First-principles data

When Tm2O2Se [P-3m1, #164] is calculated with HSE06 (remark: other calculations of this phase find no net moment), the M_tot per f.u. is 4.0 μ_B.
We ran r2SCAN on AgCuHgSnSe4 [I-4] and found that its M_tot per f.u. is 0.00 μ_B.
When FeMgP2O7 [P-1, #2] is calculated with r2SCAN+U, the M_tot per f.u. is 0.00 μ_B.
We ran HSE06 on Ag2K4Te [R-3m, #166] and found that its M_tot per f.u. is 0.00 μ_B.
When NiCo [R-3m, #166] is calculated with r2SCAN, the M_tot per f.u. is 2.5 μ_B.
We ran r2SCAN on β-VAg3O4 and found that its M_tot per f.u. is 0.00 μ_B.
We ran r2SCAN+rVV10 on In2CuAgS4 [I-4, #82] and found that its M_tot per f.u. is 0.00 μ_B.
We ran r2SCAN on Sr3La2O5 [I4/mmm] and found that its M_tot per f.u. is 0.00 μ_B.
We ran r2SCAN on LuAlO3 [R-3c] and found that its M_tot per f.u. is 0.00 μ_B.
When Au2Pd7La3 [P4/mmm, #123] is calculated with r2SCAN+rVV10, the M_tot per f.u. is 0.00 μ_B.
When NaLiCu2F6 [Pc] is calculated with r2SCAN, the M_tot per f.u. is 0.00 μ_B.
When ThSi2-type BaGe2 is calculated with r2SCAN, the M_tot per f.u. is 0.00 μ_B.
We ran PBE on full-Heusler Co2MoGe (remark: another spin order may be lower) and found that its M_tot per f.u. is 3.18 μ_B.
We ran r2SCAN on AgNi3 [Pm-3m, #221] (remark: another spin order may be lower) and found that its M_tot per f.u. is 1.71 μ_B.
We ran r2SCAN on In2Pd5Ge [Pbam, #55] and found that its M_tot per f.u. is 0.00 μ_B.
When Ni2Si5P7 [Imm2, #44] is calculated with r2SCAN, the M_tot per f.u. is 0.00 μ_B.
When BaHo2CuO5 [Pnma] is calculated with HSEsol (remark: in its own antiferromagnetic order; 4f moments left out), the M_tot per f.u. is 0.00 μ_B.
We ran r2SCAN on Mo2O6·H2O [Cm] and found that its M_tot per f.u. is 0.00 μ_B.
When Bi2TeO6 [P21/c, #14] is calculated with r2SCAN, the M_tot per f.u. is 0.00 μ_B.
We ran PBEsol on Li2LaPd2 [I4/mmm] and found that its M_tot per f.u. is 0.00 μ_B.
We ran PBEsol on Co5USi3 [P4/mmm, #123] (remark: doubtful; another spin order may be lower) and found that its M_tot per f.u. is 5.41 μ_B.
We ran revTPSS on Cr3Si-type PtMo3 and found that its M_tot per f.u. is 0.00 μ_B.
When PdAgCs2I5 [Pmm2, #25] is calculated with r2SCAN+rVV10, the M_tot per f.u. is 0.00 μ_B.
We ran r2SCAN on Ta3Re2CoSi2B [P-62m] (remark: the magnetic order is undecided) and found that its M_tot per f.u. is 0.00 μ_B.